CeAuPb (P63/mmc) was studied in DFT-r2SCAN, where its normalized volume derivative of the magnetic moment, (V/M)(dM/dV) equals -0.46 and its bulk modulus equals 55.0 GPa.